Computed values

With r²SCAN, we obtain for AuCu3-type ScIn₃ a crystal density of 7.14 g/cc, an energy relative to the most stable decomposition products of -18 meV atom⁻¹, a cohesive energy E_c of 3.20 eV/atom and a N(E_F) of 0.52 per eV per atom.

With r2SCAN+rVV10, we obtain for amorphous Se₀.₅₈As₀.₁₉Si₀.₁₈Sb₀.₀₅ (remark: a learned potential made the glass) a mass per unit volume of 3.906 g/cc, an E of 13.754 GPa, an average coordination number Z of 2.607, a bond length averaged over all bonds of 2.382 angstrom and a formation energy relative to the pure elements of -0.240 eV/atom.

With r2SCAN+rVV10, we obtain for amorphous S₀.₅Ge₀.₃₆Te₀.₁₄ (remark: a learned potential made the glass) a volumetric mass density of 3.52 g/cc.

Calculations on Cu2CdI4 (P-42m) with HSE06 yield a crystal density of 5.159 g/cc, a mean nearest-neighbor separation of 2.676 angstrom, a unit-cell parameter a of 6.197 angstrom, a unit-cell edge length c of 6.261 angstrom and a mean bond length between the Cu site and its 4 nearest neighbours of 2.652 angstrom.

Calculations on NiRh₂Zn₃ (P3̄m1) with r²SCAN yield a crystal density of 9.98 g/cc, an energy relative to the most stable decomposition products of 0 meV atom⁻¹, a cohesive energy E_c of 3.72 eV/atom and a N(E_F) of 0.40 per eV per atom.

With r2SCAN+rVV10, we obtain for BaCdTe₂ (P3m1) a crystal density of 5.31 g/cc, an energy relative to the most stable decomposition products of 161 meV atom⁻¹ and a cohesive energy E_c of 3.30 eV/atom.

With r²SCAN, we obtain for CoPtRh₃Al₃ (P4mm) a crystal density of 10.19 g/cc, a mean nearest-neighbor separation of 2.527 angstrom, a unit-cell parameter a of 2.877 angstrom, a unit-cell edge length c of 12.68 angstrom and an average first-shell bond length around the Rh site of 2.731 angstrom.

With r2SCAN+rVV10, we obtain for amorphous Ge₀.₃S₀.₂₈Te₀.₂₆Se₀.₁₆ (remark: a learned potential made the glass) a mass per unit volume of 4.107 g/cc, an E of 17.938 GPa, an average coordination number Z of 2.610, a bond length averaged over all bonds of 2.415 angstrom and a formation energy relative to the pure elements of -0.146 eV/atom.

Calculations on MgV2O5 (Pmmn) with r2SCAN+U yield a crystal density of 3.70 g/cc and an energy relative to the most stable decomposition products of 82 meV atom⁻¹.

With r²SCAN, we obtain for TiGeO₄ (P2₁) (4 + 4 superlattice) a crystal density of 3.024 g/cc, a mean nearest-neighbor separation of 1.772 angstrom, a unit-cell parameter a of 5.159 angstrom, a b of 5.379 angstrom, a unit-cell edge length c of 14.60 angstrom and a β (conventional cell) of 90.16 deg.

Calculations on Mg2Al4ZrSiN8 (Pm) with r²SCAN yield a crystal density of 3.65 g/cc, an energy relative to the most stable decomposition products of 62 meV atom⁻¹ and a cohesive energy E_c of 5.65 eV/atom.

With r2SCAN+rVV10, we obtain for amorphous Se₀.₅₈Te₀.₃₇Ge₀.₀₅ (remark: a learned potential made the glass) a mass per unit volume of 4.897 g/cc, an E of 16.304 GPa, an average coordination number Z of 2.193, a bond length averaged over all bonds of 2.546 angstrom and a formation energy relative to the pure elements of 0.061 eV/atom.

Calculations on KBa2SrCrTiRu2O12 (R3m) with r²SCAN yield a crystal density of 5.75 g/cc, an energy relative to the most stable decomposition products of 34 meV atom⁻¹ and a cohesive energy E_c of 5.49 eV/atom.

Calculations on Sr₃Ni₄As₄ (Immm) with r²SCAN yield a crystal density of 6.21 g/cc, an energy relative to the most stable decomposition products of 42 meV atom⁻¹, a cohesive energy E_c of 4.01 eV/atom and a N(E_F) of 0.61 per eV per atom.

Calculations on Mg₃NiO₄ (Pmmn) with r2SCAN+U yield a crystal density of 4.02 g/cc and an energy relative to the most stable decomposition products of 270 meV atom⁻¹.

With r²SCAN, we obtain for Cd₂In₂BiSbSe₂ (Pm) (1 + 1 superlattice) a crystal density of 5.932 g/cc, a mean nearest-neighbor separation of 2.724 angstrom, a unit-cell parameter a of 7.807 angstrom, a b of 4.556 angstrom, a unit-cell edge length c of 7.876 angstrom and a β (conventional cell) of 109.5 deg.

With r2SCAN+rVV10, we obtain for amorphous Zr₀.₆₆Y₀.₂₃Nb₀.₁₁O₁.₉₄ (remark: a learned potential made the glass) a mass per unit volume of 5.410 g/cc, an E of 125.070 GPa, an average cation coordination number of 6.539, a bond length averaged over all bonds of 2.162 angstrom and a formation energy relative to the pure elements of -3.617 eV/atom.

With r²SCAN, we obtain for Rh5B2 (C2/c) a crystal density of 10.91 g/cc, an energy relative to the most stable decomposition products of 36 meV atom⁻¹, a cohesive energy E_c of 5.89 eV/atom and a N(E_F) of 0.98 per eV per atom.

Calculations on SbAsSe₄ (C2) with r2SCAN+rVV10 yield a crystal density of 5.26 g/cc, an energy relative to the most stable decomposition products of 13 meV atom⁻¹ and a cohesive energy E_c of 2.94 eV/atom.

Calculations on La₃Pd₂In₃ (P6̄2m) with r²SCAN yield a crystal density of 7.61 g/cc, an energy relative to the most stable decomposition products of 50 meV atom⁻¹, a cohesive energy E_c of 4.18 eV/atom and a N(E_F) of 0.71 per eV per atom.

Calculations on Ba3Pd8Hg (R3m) with r²SCAN yield a crystal density of 9.66 g/cc, an energy relative to the most stable decomposition products of -15 meV atom⁻¹, a cohesive energy E_c of 3.85 eV/atom and a N(E_F) of 0.25 per eV per atom.

With r²SCAN, we obtain for Ta4NiH5 (I-4m2) a crystal density of 13.70 g/cc, an energy relative to the most stable decomposition products of 91 meV atom⁻¹, a cohesive energy E_c of 4.94 eV/atom and a N(E_F) of 0.43 per eV per atom.

Calculations on Ag₃O (P3̄m1) with r²SCAN yield a crystal density of 9.44 g/cc, a cohesive energy E_c of 2.86 eV/atom and a N(E_F) of 0.523 per eV per atom.

With r²SCAN, we obtain for Cu₂AlS₃ (Cc) a crystal density of 3.83 g/cc, an energy relative to the most stable decomposition products of 3 meV atom⁻¹, a cohesive energy E_c of 4.12 eV/atom and a N(E_F) of 0.56 per eV per atom.